Calculated properties

Crystal, Space group, System, Functional, Remark, Result
BaSr2Ca3, P4/mmm, "neutral Ba vacancy, 24-atom cell", HSEsol, -, D(E) averaged from about 0.4 eV below to about 0.4 eV above EF 1.178 states/eV per atom
MnAu6Ag2, C2/m, -, SOGGA, -, D(E) averaged from about 0.4 eV below to about 0.4 eV above EF 0.313 states/eV per atom; spin polarisation near the Fermi level -10.30 %; maximum site-projected spin moment 3.958 μ_B
LaY2Rh3C6, C2, -, DFT-PBEsol, doubtful: it relaxed to a cell whose proportions differ from the given one's by over 8%, "D(E) averaged from about 0.4 eV below to about 0.4 eV above EF 0.228 states/eV per atom; arithmetic mean of the Voigt and Reuss shear moduli 73.63 GPa; E_VRH 191.4 GPa; frequency of the highest optical mode at Γ in the computed cell 1425 cm⁻¹; energy of mixing ΔE_mix (reference states: YRhC2 and LaRhC2, both in space group Amm2) 16.72 meV per atom; polycrystalline Poisson's ratio ν (Hill average) 0.300"
Sc4Ga3Si, Pmm2, "neutral Sc vacancy (next to 3 Ga and 4 Si), 32-atom cell", mBEEF, -, D(E) averaged from about 0.4 eV below to about 0.4 eV above EF 0.673 states/eV per atom
rock-salt ScS, Fm-3m, "Li substituting for Sc, 12.5% Li", MS2, -, D(E) averaged from about 0.4 eV below to about 0.4 eV above EF 0.439 states/eV per atom
A15 Ti3Ir, Pm-3n, "Al substituting for Ti, 1 in 24", DFT-HSE06, -, D(E) averaged from about 0.4 eV below to about 0.4 eV above EF 0.774 states/eV per atom
Si5C7, Pmm2, "Bi substituting for Si (site 4 of 5), 1 in 20", DFT-r2SCAN, -, D(E) averaged from about 0.4 eV below to about 0.4 eV above EF 0.137 states/eV per atom
LaRh2Si2O, I4/mmm, -, DFT-r2SCAN, -, D(E) averaged from about 0.4 eV below to about 0.4 eV above EF 0.387 states/eV per atom
TaVRh2, P4/mmm, -, MS-B86bl, -, "D(E) averaged from about 0.4 eV below to about 0.4 eV above EF 0.945 states/eV per atom; energy of mixing ΔE_mix (reference states: VRh and TaRh, both in space group P4/mmm) -10.89 meV per atom"
Sb6SeS5, P1, -, HSE06+D3(BJ), -, D(E) averaged from about 0.4 eV below to about 0.4 eV above EF 0.053 states/eV per atom
Zr4In2AlGa, Cmmm, 1 + 1 superlattice, PBEsol+SOC, -, D(E) averaged from about 0.4 eV below to about 0.4 eV above EF 0.709 states/eV per atom
C2HgN2Te2, Cmce, -, DFT (LDA), -, D(E) averaged from about 0.4 eV below to about 0.4 eV above EF 0.355 states/eV per atom
D022 TaAl3, -, -, r2SCAN-L, -, D(E) averaged from about 0.4 eV below to about 0.4 eV above EF 0.179 states/eV per atom
TaMoIr2, P4/mmm, "Pt-for-Ir substitution, sublattice concentration 1/16", DFT-r2SCAN, -, D(E) averaged from about 0.4 eV below to about 0.4 eV above EF 0.687 states/eV per atom
CaTi3Bi4, Fmmm, "Ta-for-Ti substitution (site 2 of 2), sublattice concentration 1/12", mBEEF, -, D(E) averaged from about 0.4 eV below to about 0.4 eV above EF 0.444 states/eV per atom
Al4Zr2C5, C2/m, "Sc-for-Zr substitution, sublattice concentration 1/6", DFT (LDA), -, D(E) averaged from about 0.4 eV below to about 0.4 eV above EF 0.179 states/eV per atom
CrTiHfN3, P3m1, "neutral Ti vacancy defect, 24-atom simulation cell", DFT (LDA), not the ground state, D(E) averaged from about 0.4 eV below to about 0.4 eV above EF 0.403 states/eV per atom; spin polarisation near the Fermi level 14.69 %; total spin magnetic moment of the cell 9.437 μ_B; maximum site-projected spin moment 2.303 μ_B
La4Zn, I4/mmm, -, r2SCAN+SOC, -, D(E) averaged from about 0.4 eV below to about 0.4 eV above EF 1.308 states/eV per atom
CsCl-type CoSi, Pm-3m, "Zn substituting for Co, 12.5% Zn", r2SCAN+SOC, -, D(E) averaged from about 0.4 eV below to about 0.4 eV above EF 0.504 states/eV per atom; total spin magnetic moment of the cell 4.139 μ_B; maximum site-projected spin moment 0.764 μ_B; highest atom-resolved orbital moment mL in absolute value 0.016 μ_B
InYTe2, P4/mmm, -, DFT-r2SCAN, -, D(E) averaged from about 0.4 eV below to about 0.4 eV above EF 0.276 states/eV per atom
AuIn2, Pnma, under biaxial strain of +0.8% in the (100) plane, DFT-r2SCAN, -, D(E) averaged from about 0.4 eV below to about 0.4 eV above EF 0.383 states/eV per atom; energy relative to the unstrained structure 0.962 meV per atom; average in-plane stress (σxx + σyy)/2 (tensile > 0) 0.738 GPa
TiNbMoGa, P4mm, -, rev-vdW-DF2, -, D(E) averaged from about 0.4 eV below to about 0.4 eV above EF 0.530 states/eV per atom
HfZrAl, C2/m, 2/2 superlattice, DFT-r2SCAN, -, D(E) averaged from about 0.4 eV below to about 0.4 eV above EF 0.791 states/eV per atom
LaYZnAl, Imm2, -, DFT-r2SCAN, -, D(E) averaged from about 0.4 eV below to about 0.4 eV above EF 0.695 states/eV per atom